{"compound": "rhombohedral Na4(BrO3)(ClO3)3", "space_group": "R3, #146", "method": "r2SCAN shifted to the HSE06 gap", "long-wavelength refractive index": 1.64, "clamped-ion dielectric permittivity ε(∞)": 2.68, "RI at 589 nm": 1.66, "Δn (long-wavelength limit)": 0.018, "birefringence at 589 nm": 0.020, "Abbe no.": 48}